GaBAs2 [P-4m2] / DFT (PBEsol) / theoretical band gap: 0.3 eV